DFT results

Compound, Symmetry, Functional, Remark, Result
B2 BePd, Pm-3m, PBE, -, unit cell volume (2 atoms) 22.67 Å³; volume per atom 11.34 Å³
BaLaAgCl6, "P3, no. 143", r²SCAN+rVV10, -, cell volume V 226.5 Å³; number of atoms in the cell 9
Nb2CrFe3, "P6_3/mmc, no. 194", PBEsol, -, conventional cell volume 151.7 Å³; number of atoms in the cell 12
Heusler Mn2VGa, "Fm-3m, no. 225", AM05, -, cell volume 187.8 Å³; number of atoms in the cell 16
CeCoGe3, "I4mm, no. 107", PBEsol, -, cell volume V 174.3 Å³; number of formula units Z 2
CaCuSbTe3, "P2_1/m, no. 11", MACE-MPA-0 (machine-learned potential), doubtful: it relaxed to a cell whose proportions differ from the given one's by over 8%, unit cell volume (Z = 2) 363.5 Å³
ScRh2CuB, "P4/mmm, no. 123", HSE06, -, volume of the conventional unit cell (5 atoms) 66.96 Å³; volume per atom 13.39 Å³
Ir2Be2Si, "I4/mmm, no. 139", r2SCAN, -, unit cell volume 113.3 Å³; number of formula units Z 2
Cs2S, Fm-3m, r2SCAN, -, cell volume V (12 atoms) 543.4 Å³
AgCu4As3S4, Pm, PBE, -, volume of the conventional unit cell (Z = 1) 242.7 Å³
L12 ScIr3, -, SOGGA, -, unit-cell volume (Z = 1) 58.73 Å³; volume per atom 14.68 Å³
Ba2Sm2Fe4O11, Cmmm, r²SCAN+U, -, conventional cell volume (Z = 2) 479.9 Å³
PtCdPb, "Imma, no. 74", LDA, -, unit-cell volume 248.5 Å³; number of formula units Z 4; volume per atom 20.71 Å³
YHfNO2, "I2_12_12_1, no. 24", MACE-MPA-0 (machine-learned potential), -, volume of the conventional unit cell 265.1 Å³; number of formula units Z 4; volume per atom 13.26 Å³
RbMgSbI6, P312, HSE06, -, unit cell volume (9 atoms) 422.7 Å³; volume per atom 46.96 Å³
FeSnF6, P-1, r²SCAN+U, -, volume of the conventional unit cell (Z = 1) 110.0 Å³